Calculated properties

compound & space group & functional & result \\
\hline
GeAs₄Se₇ & P-3m1 & r²SCAN+rVV10 & electron mass (in the ab plane) 0.17 m_e; electron mass (along c) 2.4 m_e \\
C₁₈H₁₂Br₂ & P2₁/c & r²SCAN+rVV10 & electron mass (along a) 0.82 m_e; electron mass (normal to the ab plane) 3.3 m_e; electron mass (along b) 7.0 m_e \\
CaLaCrSnO6 & Pc & r²SCAN+U & electron mass (along b) 1.1 m_e; electron mass (at 9° from the normal to the ab plane) 1.1 m_e; electron mass (at 9° from a) 1.2 m_e \\
Cu₂HfTe₃ & C2/m & r2SCAN & electron mass (along b) 0.27 m_e; electron mass (at 12° from [101]) 1.5 m_e; electron mass (at 23° from c) 3.3 m_e \\
C₆H₁₂N₂O₈ & P2₁/c & r²SCAN+rVV10 & electron mass (at 14° from the normal to the bc plane) 6.8 m_e; electron mass (along b) 14 m_e; electron mass (at 14° from c) 22 m_e \\
LiCe₃S₆ & Cmc2₁ & r2SCAN & electron mass (along a) 18 m_e \\
KGeH₂ & P1 & r2SCAN & electron mass (at 15° from [011]) 0.24 m_e; electron mass (at 10° from [01−1]) 0.60 m_e; electron mass (at 16° from the normal to the bc plane) 1.4 m_e \\
K₂HoScTe₄ & P2/m & r²SCAN+rVV10 & electron mass (along b) 0.47 m_e; electron mass (at 9° from the normal to the bc plane) 0.70 m_e; electron mass (at 9° from c) 1.2 m_e \\
TlMoCl₆ & R-3m & r²SCAN+U+rVV10 & electron mass (in the ab plane) 4.1 m_e; electron mass (along c) 4.9 m_e \\
KCoZnH₆ & P312 & r2SCAN & electron mass (in the ab plane) 1.2 m_e; electron mass (along c) 1.5 m_e \\
Ac2(CN2)S2 & C2/m & r2SCAN & electron mass (at 7° from the normal to the bc plane) 0.90 m_e; electron mass (along b) 1.1 m_e; electron mass (at 7° from c) 2.5 m_e \\
Ba₂Ru₇O₁₈ & P-1 & r2SCAN & electron mass (at 6° from b) 2.8 m_e; electron mass (at 37° from the normal to the ab plane) 6.8 m_e; electron mass (at 43° from the normal to the bc plane) 35 m_e \\
Fr₂PtP₂ & Cmcm & r²SCAN+rVV10 & electron mass (along a) 0.54 m_e; electron mass (along b) 0.71 m_e; electron mass (along c) 0.73 m_e \\
Li₃MnV(PO₄)₂F₂ & P-1 & r²SCAN+U & electron mass (along a) 1.8 m_e \\
cristobalite-type phosphorus oxynitride & I2₁2₁2₁ & r2SCAN & electron mass (along b) 0.66 m_e; electron mass (along a) 0.83 m_e; electron mass (along c) 0.84 m_e \\
FrTl₅F₆ & C2/m & r2SCAN & electron mass (at 7° from the normal to the bc plane) 0.42 m_e; electron mass (at 7° from c) 1.1 m_e; electron mass (along b) 1.2 m_e \\
Bi3AlSb2O11 & Pc & r2SCAN & electron mass (along b) 2.6 m_e; electron mass (at 10° from c) 2.6 m_e; electron mass (at 10° from the normal to the bc plane) 3.7 m_e \\
TlCrO₃ & Pnma & r²SCAN+U & electron mass (along b) 0.35 m_e; electron mass (along a) 0.38 m_e; electron mass (along c) 0.39 m_e \\
RbTlCdF₄ & I4mm & r2SCAN & electron mass (in the ab plane) 0.65 m_e; electron mass (along c) 0.51 m_e \\
C16H23N3O6 & P1 & r²SCAN+rVV10 & electron mass (at 3° from b) 2.3 m_e; electron mass (at 5° from the normal to the bc plane) 9.9 m_e \\
leonardsenite (MgAlF₅·2H₂O) & - & r2SCAN & electron mass (along a) 0.53 m_e; electron mass (along c) 0.56 m_e; electron mass (along b) 0.58 m_e \\
ordered ZnTe₀.₅S₀.₅ & Cm & r2SCAN & electron mass (at 29° from the normal to the bc plane) 0.16 m_e; electron mass (along b) 0.17 m_e; electron mass (at 29° from c) 0.17 m_e \\
Cs₂CdZrS₄ & Fddd & r²SCAN+rVV10 & electron mass (along a) 0.36 m_e; electron mass (along b) 0.47 m_e; electron mass (along c) 0.67 m_e \\
LiCaAlH₆ & P-31c & r2SCAN & electron mass (in the ab plane) 0.94 m_e; electron mass (along c) 0.29 m_e \\
SrCdAsH & P6₃mc & r2SCAN & electron mass (in the ab plane) 0.14 m_e; electron mass (along c) 0.49 m_e \\
cobalt carbonate & Pnma & r²SCAN+U & electron mass (along a) 7.8 m_e; electron mass (along c) 15 m_e \\
GdCu2O4 & I41/a & r2SCAN & electron mass (in the ab plane) 1.3 m_e; electron mass (along c) 0.89 m_e \\
NpCl₂F & Cm & r²SCAN+rVV10 & electron mass (at 2° from a) 49 m_e \\
Fe₉(PO₄)₈ & P-1 & r²SCAN+U & electron mass (at 12° from [011]) 20 m_e \\
K3Ce2TiSe6 & C2/m & r²SCAN+rVV10 & electron mass (at 5° from [10−1]) 1.8 m_e; electron mass (along [101]) 2.5 m_e; electron mass (along b) 3.8 m_e \\
NiCrSbO₆ & P4₂nm & r²SCAN+U & electron mass (in the ab plane) 2.3 m_e; electron mass (along c) 31 m_e \\
Ca2MnS3 & Pnma & r2SCAN & electron mass (along b) 0.56 m_e; electron mass (along a) 0.83 m_e; electron mass (along c) 1.3 m_e \\